- NiTi3V2(PO4)6 in R3, at 300 K: r²SCAN+U median mean free path of heat-carrying phonons 59 nm, median speed of heat-carrying phonons 4.1 km/s, median τ of heat-carrying phonons 11 ps
- rhombohedral graphite (C) in R3̄m, No. 166, at 300 kelvin: r²SCAN+rVV10 median mean free path of heat-carrying phonons 250 nm, median speed of heat-carrying phonons 12 km/s, median τ of heat-carrying phonons 9.8 ps